Compound; Symmetry; Theory; Unit cell volume (10 atoms) [Å³]; Volume per atom [Å³]
BaAuTl3; I4mm, tetragonal; r2SCAN+rVV10; 294.9; 29.49